Simulation summary

formula & symmetry & method & result \\
\hline
YbF2 & #136 & DFT (r2SCAN) & ⟨V_Bader⟩(Yb) 15.8 Å3; ⟨V_Bader⟩(F) 17.4 Å3 \\
Y4CrGa12 & Im-3m & DFT (r2SCAN) & ⟨V_Bader⟩(Y) 15.7 Å3; ⟨V_Bader⟩(Cr) 14.5 Å3; ⟨V_Bader⟩(Ga) 20.2 Å3 \\
Mn6MgSi6 & #191 & DFT (r2SCAN) & ⟨V_Bader⟩(Mg) 5.5 Å3; ⟨V_Bader⟩(Mn) 11.3 Å3; ⟨V_Bader⟩(Si) 16.0 Å3 \\
SnPd3La4 & #25 & DFT (r2SCAN) & ⟨V_Bader⟩(La) 24.5 Å3; ⟨V_Bader⟩(Pd) 29.1 Å3; ⟨V_Bader⟩(Sn) 34.1 Å3 \\
Cu3MnSe4 & P-43m & DFT (r2SCAN) & ⟨V_Bader⟩(Cu) 14.3 Å3; ⟨V_Bader⟩(Mn) 11.2 Å3; ⟨V_Bader⟩(Se) 29.9 Å3 \\
GaIrMnCr & #216 & DFT (r2SCAN) & ⟨V_Bader⟩(Cr) 11.2 Å3; ⟨V_Bader⟩(Mn) 10.8 Å3; ⟨V_Bader⟩(Ir) 21.0 Å3; ⟨V_Bader⟩(Ga) 12.2 Å3 \\
Bi2AlHf4 & #140 & DFT (r2SCAN) & ⟨V_Bader⟩(Hf) 18.4 Å3; ⟨V_Bader⟩(Al) 18.8 Å3; ⟨V_Bader⟩(Bi) 34.9 Å3 \\
C10H15Cl2N3Zn & #2 & r²SCAN+rVV10 & ⟨V_Bader⟩(N) 11.8 Å3; ⟨V_Bader⟩(H) 6.4 Å3; ⟨V_Bader⟩(Zn) 10.9 Å3; ⟨V_Bader⟩(C) 9.4 Å3; ⟨V_Bader⟩(Cl) 33.8 Å3 \\
CuIrCa2 & #123 & DFT (r2SCAN) & ⟨V_Bader⟩(Ca) 13.2 Å3; ⟨V_Bader⟩(Ir) 29.6 Å3; ⟨V_Bader⟩(Cu) 26.7 Å3 \\
SnGa5Zn2 & #71 & DFT (r2SCAN) & ⟨V_Bader⟩(Zn) 15.7 Å3; ⟨V_Bader⟩(Ga) 18.1 Å3; ⟨V_Bader⟩(Sn) 26.0 Å3 \\
ZrCu2Na2S4 & #12 & DFT (r2SCAN) & ⟨V_Bader⟩(Na) 9.5 Å3; ⟨V_Bader⟩(Cu) 12.4 Å3; ⟨V_Bader⟩(Zr) 12.4 Å3; ⟨V_Bader⟩(S) 27.5 Å3 \\
Ca6SiN2 & #12 & r²SCAN+rVV10 & ⟨V_Bader⟩(Ca) 17.6 Å3; ⟨V_Bader⟩(Si) 62.0 Å3; ⟨V_Bader⟩(N) 24.7 Å3 \\
NiSr2Si3 & #69 & DFT (r2SCAN) & ⟨V_Bader⟩(Sr) 19.2 Å3; ⟨V_Bader⟩(Ni) 20.4 Å3; ⟨V_Bader⟩(Si) 24.8 Å3 \\
Na3VOS3 & Pnma & DFT (r2SCAN) & ⟨V_Bader⟩(Na) 9.4 Å3; ⟨V_Bader⟩(V) 9.2 Å3; ⟨V_Bader⟩(O) 18.4 Å3; ⟨V_Bader⟩(S) 37.4 Å3 \\
NiSrRb2F6 & #225 & r²SCAN+U & ⟨V_Bader⟩(Rb) 25.2 Å3; ⟨V_Bader⟩(Sr) 16.0 Å3; ⟨V_Bader⟩(Ni) 8.7 Å3; ⟨V_Bader⟩(F) 15.4 Å3 \\
In3RbBr4 & #65 & r²SCAN+rVV10 & ⟨V_Bader⟩(Rb) 28.2 Å3; ⟨V_Bader⟩(In) 32.4 Å3; ⟨V_Bader⟩(Br) 41.6 Å3 \\
gamma-Na2B4O7 & - & DFT (r2SCAN) & ⟨V_Bader⟩(Na) 8.8 Å3; ⟨V_Bader⟩(B) 1.4 Å3; ⟨V_Bader⟩(O) 15.4 Å3 \\
Zn2Sr2Sb3 & #12 & r²SCAN+rVV10 & ⟨V_Bader⟩(Sr) 20.2 Å3; ⟨V_Bader⟩(Zn) 18.3 Å3; ⟨V_Bader⟩(Sb) 40.8 Å3 \\
ordered K2.5Na0.5P & #194 & r²SCAN+rVV10 & ⟨V_Bader⟩(K) 27.1 Å3; ⟨V_Bader⟩(Na) 13.9 Å3; ⟨V_Bader⟩(P) 64.2 Å3 \\
La5GeS5 & #12 & r²SCAN+rVV10 & ⟨V_Bader⟩(La) 22.5 Å3; ⟨V_Bader⟩(Ge) 34.4 Å3; ⟨V_Bader⟩(S) 33.5 Å3 \\
C8H7CoN3OS2 & P-1 & r²SCAN+rVV10 & ⟨V_Bader⟩(Co) 9.9 Å3; ⟨V_Bader⟩(C) 10.4 Å3; ⟨V_Bader⟩(O) 11.5 Å3; ⟨V_Bader⟩(N) 15.0 Å3; ⟨V_Bader⟩(H) 6.0 Å3; ⟨V_Bader⟩(S) 28.2 Å3 \\
C19H24N4O3 & #1 & r²SCAN+rVV10 & ⟨V_Bader⟩(C) 8.8 Å3; ⟨V_Bader⟩(H) 6.3 Å3; ⟨V_Bader⟩(O) 16.5 Å3; ⟨V_Bader⟩(N) 14.9 Å3 \\
Ru2NbSc & #51 & DFT (r2SCAN) & ⟨V_Bader⟩(Sc) 9.9 Å3; ⟨V_Bader⟩(Nb) 13.2 Å3; ⟨V_Bader⟩(Ru) 20.6 Å3 \\
VMg3O4 & #65 & r²SCAN+U & ⟨V_Bader⟩(Mg) 4.5 Å3; ⟨V_Bader⟩(V) 9.4 Å3; ⟨V_Bader⟩(O) 13.3 Å3 \\